Q: What does PBEsol+DMFT give for Y6Fe4AgAu (space group I4/mmm)?
A: The γ is 92.32 mJ/(mol K²).

Q: What does PBEsol+DMFT give for CdTa2Mo (space group P4/mmm)?
A: The γ is 3.352 mJ/(mol K²).

Task: estimate the PBEsol+DMFT result for SnNi3S4 (space group P-43m).
Answer: γ 30.328 mJ/(mol K²)

Q: What does PBEsol+DMFT give for Rh5Fe (space group P4/mmm) (at 15 gigapascals) (remark: not the ground state)?
A: The γ is 34.278 mJ/(mol K²).

Q: What does PBEsol+DMFT give for TaZrCrRu (space group P4mm) (at the lattice parameters of TaNbCrRu)?
A: The γ is 11.864 mJ/(mol K²).

Task: estimate the PBEsol+DMFT result for Pd2NiTe6(10-10) surface (space group P-31m) (6.0 Å thick).
Answer: γ 11.178 mJ/(mol K²)

Task: estimate the PBEsol+DMFT result for W2Ir3Co3 (space group Pm).
Answer: γ 26.800 mJ/(mol K²)

Q: What does PBEsol+DMFT give for Sc2Ru6B (space group Fm-3m)?
A: The γ is 34.362 mJ/(mol K²).

Task: estimate the PBEsol+DMFT result for Ti6C5O (space group C2/m).
Answer: γ 7.90 mJ/(mol K²)

Task: estimate the PBEsol+DMFT result for ordered LaNiAs0.5Sb0.5 (space group Amm2).
Answer: γ 3.513 mJ/(mol K²)

Q: What does PBEsol+DMFT give for Sc2Ni6Si (space group P-3m1)?
A: The γ is 13.554 mJ/(mol K²).

Q: What does PBEsol+DMFT give for CoIrGe2 (space group Pmn21)?
A: The γ is 8.836 mJ/(mol K²).

Task: estimate the PBEsol+DMFT result for MgTiZnGa (space group Pmmm).
Answer: γ 5.616 mJ/(mol K²)

Task: estimate the PBEsol+DMFT result for Ti3Pt12Cu (space group P4/mmm) (at the lattice parameters of Mn3Pt12Cu).
Answer: γ 25.94 mJ/(mol K²)

Task: estimate the PBEsol+DMFT result for HfPdSb (space group P-62m).
Answer: γ 6.537 mJ/(mol K²)

Q: What does PBEsol+DMFT give for VGe2 (space group I4/mmm)?
A: The γ is 3.627 mJ/(mol K²).